Calculations on NbMoSi2C4 [P3m1] (P3m1 order with 10% unlike pairs) with DFT (PBEsol) yield a relative energy vs. the P3m1 ordering with 40% heteroatomic pairs of -101.2 meV per atom.